Within r²SCAN+D3(BJ), Bi1 Sc1 Se1 Te2 in R3̄m is found to have a unit-cell volume (hexagonal axes, 30 atoms) of 909.0 Å³ and a volume per atom of 30.30 Å³.